Calculated properties

Within r2SCAN+rVV10, InGaSb2 (100) (P-4m2) [zincblende (110)] deposited on LaYO3 (001) (Pnma) is found to have a work of interfacial separation of 1.29 J/m^2, a shortest nearest-neighbour distance across the interface of 1.92 Å and an interfacial dipole of 1.62 eV.
Sr2SnS4 (100) (Ama2) deposited on PbS (110) (Fm-3m) was studied in r2SCAN+rVV10, where its work of interfacial separation equals 0.633 J/m^2, its shortest nearest-neighbour distance across the interface equals 2.87 Å and its interfacial dipole equals -0.949 eV.
BaMg2P2 (0001) (P-3m1) deposited on PbTiO3 (110) (Pm-3m) was studied in r2SCAN+rVV10, where its work of interfacial separation equals 1.37 J/m^2, its shortest nearest-neighbour distance across the interface equals 1.93 Å and its interfacial dipole equals -0.15 eV.
BaSe (100) (Fm-3m) deposited on HfSiO4 (110) (I4_1/amd) was studied in r2SCAN+rVV10, where its work of interfacial separation equals 0.39 J/m^2, its shortest nearest-neighbour distance across the interface equals 2.81 Å and its interfacial dipole equals -0.49 eV.